Calculated properties

r²SCAN gives Si2 V1 W2 [P4/mbm, no. 127] a unit cell volume (Z = 2) of 138.7 Å³.